Calculated properties

Ba2Si3Ge (Imm2) by SevenNet-l3i5 (machine-learned potential) => unit cell volume (12 atoms) 319.0 Å³
Y5Si3B (P63/mcm) by r2SCAN => unit cell volume 404.7 Å³, number of atoms in the cell 18, volume per atom 22.48 Å³
InFeRh2 (Fm-3m) by r2SCAN => unit cell volume (Z = 4) 239.0 Å³
Sc5Pt4Sn (P4/mmm) by PBEsol => unit cell volume 182.9 Å³, number of atoms in the cell 10, volume per atom 18.29 Å³
SnSi4C5 (R3m) by PBEsol => unit cell volume (hexagonal axes, 30 atoms) 342.0 Å³
Pb5HgSe3Te3 (P3m1) by PBEsol => unit cell volume 357.6 Å³, number of formula units Z 1, volume per atom 29.80 Å³
Al2Ti5C3 MAX phase by r2SCAN => unit cell volume (hexagonal axes) 394.5 Å³, number of atoms in the cell 30
InMgSr4 (C2/c) by r2SCAN => unit cell volume (Z = 4) 1074 Å³, volume per atom 44.74 Å³
Hg3TeS2 (Cc) by r²SCAN+rVV10 => unit cell volume (Z = 4) 680.4 Å³
Cs2FeO(AsO4) (C2/m) by r²SCAN+U => unit cell volume 784.4 Å³, number of formula units Z 4, volume per atom 21.79 Å³
Al2ZnW (I4/mmm) by r2SCAN => unit cell volume 116.7 Å³, number of atoms in the cell 8
CdBeO2 (Pna21) by r²SCAN+rVV10 => unit cell volume (Z = 4) 166.6 Å³
C8H18N2Te4 (C2/m) by r²SCAN+D3(BJ) => unit cell volume (Z = 2) 907.0 Å³
SrInAl2Sb (P3m1) by PET-OMAD-S (machine-learned potential) => unit cell volume (5 atoms) 137.0 Å³
ZnPtSb3 (I4mm) by PBE+D3(BJ) => unit cell volume 213.5 Å³, number of formula units Z 2
Sn2Pd6Sc (P-62m) by r²SCAN+rVV10 => unit cell volume (Z = 1) 148.9 Å³